Computed values

r²SCAN run on Hf6VSb2 [P-62m] finished: net magnetic moment μ = 0.11 μB/atom
r²SCAN run on Cu2HgS3SnTe [Cm] finished: opaque-surface solar absorptance α_sol = 69 %, visible light transmission (VLT) through a 10 nm film = 53 %, spectral width of the hyperbolic regime = 0.00 eV, average interband dielectric loss factor ε″ over the 800–2500 nm band = 4.9
r2SCAN + SOC run on hexagonal promethium oxide, conduction-band electrons finished: Seebeck coefficient α for a doping density of 1e+18/cm³ at 300 K = -520 μV K⁻¹, Seebeck coefficient α for a doping density of 1e+19/cm³ at 300 K = -324 μV K⁻¹, Seebeck coefficient α for a doping density of 1e+20/cm³ at 300 K = -144 μV K⁻¹, Seebeck coefficient α for a doping density of 1e+21/cm³ at 300 K = -43 μV K⁻¹
r²SCAN run on ordered Mg0.5Hg0.5S [P3m1], neutral S vacancy, 1a site (0, 0, 0.63), S-rich conditions finished: energy of formation with atoms fixed at their unrelaxed positions = 2.98 eV, change in total magnetization = 0.0 μB